Computed values

| Crystal | Space group | Theory | Result |
|---|---|---|---|
| Cu2NpS4Tl2 | C2/m, no. 12 | r2SCAN | averaged Tl self-IFC 21 N/m; averaged Cu self-IFC 59 N/m; averaged Np self-IFC 191 N/m; averaged S self-IFC 99 N/m |
| NaSm3GeS7 | P63 | r2SCAN | averaged Na self-IFC 79 N/m; averaged Sm self-IFC 112 N/m; averaged Ge self-IFC 267 N/m; averaged S self-IFC 121 N/m |